r²SCAN+rVV10 gives rhombohedral Ca3Y3MgSe8 (#166) a volume-normalized absorption cross section of a small nanosphere in water (400–700 nm) of 0.97 μm²/μm³ and a volume-normalized absorption cross section of a small nanosphere in water (700–1350 nm) of 3.4 μm²/μm³.
PET-MAD-S 1.6 (machine-learned potential) gives trigonal CsRb2Br3 (#164) (constrained to the CsRb2Cl3 lattice) a softest optical mode frequency at q = 0 (negative if unstable) of 56.02 cm⁻¹.
r²SCAN gives trirutile ZnTa2O6 an electronic part of the relative permittivity (εel) of 5.10, an ionic permittivity of 34.2, a refr. index of 2.26, a birefringence of 0.079, a below-bandgap Fresnel reflectance of 0.149 and an optical polarizability of 14.2 Å³ per formula unit.
r²SCAN+rVV10 predicts that monoclinic Ba3AuO (#12) has a Ba–O nearest-neighbor distance of 2.53 Å and a Ba–Au nearest-neighbor distance of 3.24 Å.
HSEsol gives BaCd3Zn8Te12 (P1) a calculated band gap Eg of 1.66 eV.
MACE-MPA-0 (machine-learned potential) predicts that tetragonal CaFeMnP2 (#119) (remark: doubtful: it relaxed to a cell whose proportions differ from the given one's by over 8%) has an average volume per atom of 14.8 A^3/atom.
PET-OMAD-S (machine-learned potential) predicts that Li2HfWO6 (R-3) has a softest optical mode frequency at q = 0 (negative if unstable) of 112.4 cm⁻¹.
r²SCAN gives trigonal Sc3In2YN6 (#164) a softest optical mode frequency at q = 0 (negative if unstable) of 77.43 cm⁻¹, an average lattice thermal conductivity at 300 K of 10.22 W/(m·K), a κL perpendicular to c at 300 K of 11.61 W/(m·K) and an orientation-averaged phonon thermal conductivity at 300 K for isotopically pure material of 10.23 W/(m·K).
LDA gives hexagonal Hf3S (#182) a heat of formation of -0.80 eV per atom.
r²SCAN+rVV10 with HSE06 band edges gives a vertical PtS2/PtSe2 heterostructure of monolayers (remark: this method failed a lab check: barrier for holes) a band offset VBM(PtSe2) − VBM(PtS2) of 0.989 eV.
WC predicts that tetragonal MnNi5Ga4 (#123) (at 20 gigapascals) has a density of states N(E) averaged over approximately EF ± 0.2 eV of 0.493 states/eV per atom, a degree of spin polarisation around EF of -10.60 % and a highest spin magnetic moment among all atomic sites of 3.376 μB.
r²SCAN gives Au(BF4)F (P4/n) a valence-band separation Ev1 − Ev2 within the VBM spin channel of 0.00 eV.